Simulation summary

HSEsol predicts that trigonal cesium potassium sodium antimonide CsKNaSb (P-3m1) has a unit cell volume (Z = 2) of 321.8 Å³.
r2SCAN gives tetragonal zinc nickel oxide ZnNi2O4 (I4_1/a) a unit cell volume of 273.3 Å³ and a number of atoms in the cell of 28.
r2SCANh predicts that rhombohedral BaHfB2O6 (R-3) has a unit cell volume (hexagonal axes, Z = 3) of 389.1 Å³.
PBE predicts that monoclinic BaSO3 (P2_1/m) has a unit cell volume (Z = 2) of 169.8 Å³.
HSE06 gives trigonal Cr2TiCN2 (P3m1) (remark: doubtful) a unit cell volume of 51.90 Å³ and a number of formula units Z of 1.
PBE+D3(BJ) gives hexagonal MoSSe (P6_3mc) a unit cell volume (6 atoms) of 110.5 Å³ and a volume per atom of 18.41 Å³.
HSE06 gives rhombohedral cadmium mercury zinc selenide CdHg2Zn2Se5 (R3m) a unit cell volume (hexagonal axes) of 803.0 Å³, a number of atoms in the cell of 30 and a volume per atom of 26.77 Å³.
PBEsol gives L12 ScPd3 (Pm-3m) a unit cell volume of 61.30 Å³ and a number of atoms in the cell of 4.
HSE06 predicts that Sc3Pd2Al2Ga2 (Pm) has a unit cell volume (9 atoms) of 159.1 Å³.
SevenNet-l3i5 (machine-learned potential) gives triclinic Au2GeBi2 (P-1) a unit cell volume of 247.4 Å³ and a number of atoms in the cell of 10.
r2SCAN gives monoclinic V4Ba7KO16TeI (Cm) a unit cell volume of 1256 Å³ and a number of atoms in the cell of 60.
r2SCAN gives orthorhombic ScAsS (Pnma) a unit cell volume of 218.5 Å³ and a number of atoms in the cell of 12.
HSE06 predicts that the hafnium zirconium oxide HfZrO4 (Pban) has a unit cell volume of 133.3 Å³ and a number of atoms in the cell of 12.
r2SCAN+rVV10 predicts that monoclinic CuBaSiTe3 (Pc) has a unit cell volume of 744.0 Å³, a number of formula units Z of 4 and a volume per atom of 31.00 Å³.
LDA predicts that Mg2Cd2S2TeSe (Pm) has a unit cell volume (8 atoms) of 206.2 Å³.
HSE06 gives tetragonal Ti3Si3Mo2Ru4 (I4/mmm) a unit cell volume of 326.6 Å³ and a number of atoms in the cell of 24.